DFT results

[r²SCAN] (011̄2) beta-tellurium trioxide surface, top layer half a plane of O, then O and Te, from the bulk band edges: VBM depth below vacuum = 10.2 eV
[r²SCAN] Sr₂P₃ [Pnna, No. 52]: ε2 at 3 eV excluding the intraband (Drude) term = 7.4, ε2 at 5 eV excluding the intraband (Drude) term = 8.5
[r²SCAN] AcTcGe3 [Pm-3n] (remark: the magnetic order is undecided): largest atom-resolved magnetic moment = 0.07 μB, saturation magnetization = 0.01 T, magnitude of the spin polarization at the Fermi level = 1 %, energy gain of the FM state over the most stable alternative spin configuration = 0.0 meV per magnetic atom
[r²SCAN] rutile zinc fluoride [P4₂/mnm, No. 136]: bulk modulus K = 117 GPa; vs expt.: bulk modulus = 105.2 GPa (adiabatic)
[r²SCAN with HSE06 band edges] Ca2Ge [Fm-3m], Li on Ca's site, in the growth that favours it most: defect formation enthalpy with the Fermi energy at midgap = 0.94 eV
[r²SCAN+rVV10 with HSE06 band edges] rhombohedral Bi(011̄2) on a chalcopyrite AgAlTe₂(101) substrate (remark: this method failed a lab check: a barrier's change between two metals on one substrate): n-type SBH = 1.49 eV, p-type SBH = 0.47 eV
[r²SCAN] NiCaAs [P6̄m2, No. 187]: L* = 71, color coordinate a* = 8, color parameter b* = 1, chroma C* = 8
[r²SCAN] ferroelectric orthorhombic hafnium oxide, Y_Hf-Zr_Hf pair: binding energy of the complex ((Y_Hf-Zr_Hf)× from Y_Hf× + Zr_Hf×, energy cost of separating the pair) = 0.00 eV, binding energy of the complex ((Y_Hf-Zr_Hf)′ from Y_Hf′ + Zr_Hf×, energy cost of separating the pair) = 0.01 eV
[r²SCAN+rVV10] rock-salt cesium bromide [Fm3̄m, No. 225]: electron density-of-states effective mass = 0.38 m_e, Nc at 300 K = 5.9e+18 cm^-3, gap to the next-higher conduction band = 1.90 eV, hole effective mass mp* = 2.6 m_e, effective hole mass for density of states calculations = 18 m_e, effective valence band density of states (300 K) = 1.9e+21 cm^-3
[r²SCAN] tetragonal lead titanate: static k value = 40; vs expt.: static permittivity = 190 (298 K)
[r²SCAN+U] (101̄4) double perovskite FeCoLa₂O₆ surface [R3̄, No. 148], top layer 2 O, then La₂CoFeO₂: surface energy γ = 1.3 J/m2
[r²SCAN] Mg5Sn2 [Ibam] (remark: metallic, and in good metals electrons carry most of the heat): K/μ = 3.31, longitudinal speed of sound = 4.20 km/s, speed of sound (transverse waves) = 1.95 km/s, mean sound velocity vm = 2.20 km/s, Debye temperature θD = 230 K, minimum phonon thermal conductivity = 0.56 W m⁻¹ K⁻¹
[r²SCAN] Al₈InNa₇K₈Rb₈F₄₈ [Fm3̄m, No. 225]: volume = 14 Å³/atom
[rev-vdW-DF2] MgO [Fm-3m]: theoretical energy gap = 4.8 eV; vs expt.: band gap = 7.8 eV (direct)
[r²SCAN + SOC] YInS2 [R3m], electrons (remark: The undoped crystal's own electrons and holes change the coefficient by 10 μV/K or more up to 10¹⁸ per cm³ at 900 K, and the second set's often at heavier doping and lower temperature too. Those values hang on the gap, and on giving electrons and holes the same relaxation time. r2SCAN usually makes a gap too narrow. HSE06 gives these bands a gap of 1.46 eV): Seebeck coefficient α for a doping density of 1e+18/cm³ at 600 K = -687 uV/K, Seebeck coefficient α for a doping density of 1e+19/cm³ at 600 K = -490 uV/K, Seebeck coefficient α for a doping density of 1e+20/cm³ at 600 K = -299 uV/K, Seebeck coefficient α for a doping density of 1e+21/cm³ at 600 K = -143 uV/K
[PBEsol+SOC] (100) CdPd₂Dy₂ surface [P4/mbm, No. 127], 3.8-Å-thick slab: net spin moment = 1.8 μ_B/atom